Compound; Space group; Theory; Remark; Result
Sm2ZnGa; P4/mmm; HSE06 hybrid DFT; -; "conventional cell volume 98.28 Å³; number of formula units Z 1"
Co3Au3Sn2; R-3m; PET-OMat-S (machine-learned potential); doubtful: it relaxed to a cell whose proportions differ from the given one's by over 8%; cell volume (hexagonal axes, 24 atoms) 423.6 Å³
BiSbTe3; P2_1/m; PBE+D3(BJ); -; "conventional cell volume 325.5 Å³; number of formula units Z 2"
In2GaScP4; P3m1; DFT (PBEsol); -; "volume of the unit cell 192.9 Å³; number of atoms in the cell 8"
Cu2GaBSe4; I-4; DFT (PBEsol); -; "unit cell volume 302.6 Å³; number of formula units Z 2"
Co2NiZnGa2; P-3m1; r2SCAN meta-GGA; -; conventional cell volume (6 atoms) 70.62 Å³
Hg2SO4; P2/c; AM05; -; "cell volume (Z = 2) 248.9 Å³; volume per atom 17.78 Å³"
RuCoIrPtSi8; Pmm2; DFT (PBEsol); -; "conventional cell volume 173.9 Å³; number of atoms in the cell 12"
CrAg3; I4/mmm; DFT-LDA; -; "unit-cell volume 124.9 Å³; number of atoms in the cell 8"
NaTiS2; P-3m1; DFT (PBEsol); -; "unit cell volume 70.36 Å³; number of formula units Z 1"
vacancy-ordered double perovskite Cs2PdI6; -; r²SCAN+rVV10; -; "unit cell volume 1439 Å³; number of formula units Z 4"
Sc2MoO6; P4_2/mnm; r2SCAN meta-GGA; -; cell volume V (18 atoms) 210.2 Å³
BaIrP; Cmce; r2SCAN meta-GGA; -; "cell volume 594.7 Å³; number of atoms in the cell 24"
Cu2InAlS2Se2; P1; HISS; -; cell volume V (8 atoms) 171.3 Å³
Zr2C; R-3m; HSEsol; -; "volume of the unit cell (hexagonal axes) 151.5 Å³; number of formula units Z 3; volume per atom 16.84 Å³"
NaICl6; R-3; HSE06 hybrid DFT; -; "cell volume (hexagonal axes, Z = 3) 710.6 Å³; volume per atom 29.61 Å³"